{"compound": "trigonal RhSn4", "space_group": "P3_121", "system": "(10-10) facet, outermost layer a half layer of Sn, subsurface Sn", "method": "r2SCAN", "surface energy γ [J/m2]": 0.79}
{"compound": "orthorhombic La3Cu", "space_group": "Cmcm", "system": "(021) facet, outermost layer La, subsurface LaCu", "method": "r2SCAN", "surface energy γ [J/m2]": 0.87}
{"compound": "monoclinic KBaBP2O8", "space_group": "Cc", "system": "(021) facet", "method": "r2SCAN", "surface energy γ [J/m2]": 0.68}
{"compound": "tetragonal MgPd5Sb", "space_group": "P4/mmm", "system": "(100) facet", "method": "r2SCAN", "surface energy γ [J/m2]": 1.43}
{"compound": "orthorhombic CaNiGa4", "space_group": "Cmcm", "system": "(021) facet, no spin", "method": "r2SCAN", "surface energy γ [J/m2]": 1.09}
{"compound": "orthorhombic KNaPdSe2", "space_group": "Cmc2_1", "system": "(110) facet, 14.3 Å film", "method": "PET-OMAD-S (machine-learned potential)", "surface energy γ [J/m2]": 0.79}
{"compound": "Ba2CaNbO6", "space_group": "C2/m", "system": "(010) surface, 8.9 Å film", "method": "r2SCAN", "surface energy γ [J/m2]": 1.08}
{"compound": "BaGaSnH", "space_group": "P3m1", "system": "(11-20) surface, 6.8 Å film", "method": "MACE-MPA-0 (machine-learned potential)", "remark": "doubtful: the cells may differ in a second way, such as a distortion that only some of them made, so their differences needn't come from the stated change", "surface energy γ [J/m2]": 0.58}
{"compound": "rock-salt ScBi", "space_group": "Fm-3m", "system": "(111) facet, outermost layer a half layer of Sc, subsurface Bi", "method": "r2SCAN+rVV10", "surface energy γ [J/m2]": 1.38}
{"compound": "hexagonal LaNbGe3", "space_group": "P6_3/mmc", "system": "(0001) facet", "method": "r2SCAN+rVV10", "surface energy γ [J/m2]": 1.54}
{"compound": "InGaSnGe2Te", "space_group": "Pmma", "system": "(112) surface", "method": "r2SCAN+rVV10", "surface energy γ [J/m2]": 0.73}
{"compound": "monoclinic ScGaAl2O6", "space_group": "Cm", "system": "(40-1) facet", "method": "r2SCAN", "surface energy γ [J/m2]": 1.12}
{"compound": "orthorhombic Mg2CdAs2", "space_group": "Fdd2", "system": "(010) facet", "method": "r2SCAN+rVV10", "surface energy γ [J/m2]": 0.63}
{"compound": "wurtzite FeN", "system": "(21-30) facet, no spin", "method": "PBEsol", "surface energy γ [J/m2]": 1.56}
{"compound": "Hf2ZnN", "space_group": "P63/mmc", "system": "(10-11) surface", "method": "r2SCAN", "surface energy γ [J/m2]": 1.76}
{"compound": "triclinic Sr13Ir2", "space_group": "P-1", "system": "(01-1) facet", "method": "r2SCAN", "surface energy γ [J/m2]": 0.37}